Calculated properties

With r²SCAN, we obtain for Ba2Zn2(PO4)2(TeO3) (P2_1/c) a mean LO phonon frequency ω_LO of 42 meV.

With r²SCAN, we obtain for the 189Os nuclear gamma resonance (NGR) spectrum of AcMgOsO6 (P312) an Os Mössbauer isomer shift with respect to the ¹⁸⁹Ir source of -1.88 mm/s.